First-principles data

C4H4BaO6 (P2_12_12_1) by r2SCAN+rVV10 → Ba 5p electron count per atom (filled states) 6.0, barium 5p band centre (filled states only, valence band top at zero) -10.13 eV, H 1s electron count per atom (filled states) 0.5, hydrogen 1s band centre (filled states only, valence band top at zero) -5.76 eV, C 2p electron count per atom (filled states) 2.2, carbon 2p band centre (filled states only, valence band top at zero) -5.52 eV
Pb3ZnSTe3 (R3m) by DFT (PBEsol) → lowest optical-branch frequency at the BZ center (negative for an imaginary mode) 35.14 1/cm
ScFe2Pd9 (P4/mmm) by DFT (r2SCAN) → μ_Sc -0.06 μB, μ_Fe 3.57 μB
LiCd2GaSe4 (I-4) by r2SCAN+rVV10 → single-crystal elastic constant C11 61.9 GPa, single-crystal elastic constant C12 42.3 GPa, single-crystal elastic constant C13 39.4 GPa, single-crystal elastic constant C33 59.6 GPa, single-crystal elastic constant C44 22.8 GPa, single-crystal elastic constant C66 26.9 GPa
SrVF6 (Fm-3m) by LAK (remark: doubtful: it includes the strain energy of another functional's geometry) → heat of formation -3.62 eV/atom
MgNbB4 (Immm) by DFT (r2SCAN) → volumetric mass density 4.80 g cm⁻³, formation energy with respect to competing phases 11 meV/atom, atomization energy per atom 6.00 eV/atom, density of states at the Fermi level 0.19 per eV per atom
MgIr2Si2 (I4/mmm) by DFT (r2SCAN) → volumetric mass density 9.81 g cm⁻³, formation energy with respect to competing phases 48 meV/atom, atomization energy per atom 5.76 eV/atom, density of states at the Fermi level 0.26 per eV per atom
CaRhSn (P4/nmm) by DFT (r2SCAN) → heat of formation -0.73 eV/atom
W3P (I-42m) by r2SCAN, with independent particles → extinction coefficient κ of the film at a wavelength of 365 nm 3.19, thin-film refractive index (n) at λ = 365 nm 2.99
CuGaSeS (Cc) by DFT (r2SCAN) → average volume per atom 20.1 Å³ per atom
Ca3C3Se (P3m1) by DFT (r2SCAN) → nearest-neighbour C–C distance 1.32 Å, distance between the nearest calcium and carbon atoms 2.34 Å, distance between the nearest calcium and selenium atoms 2.83 Å
PrCr2Al20 (Fd-3m) by DFT (r2SCAN) → Re(ε) at 633 nm -17, ε″(633 nm) 30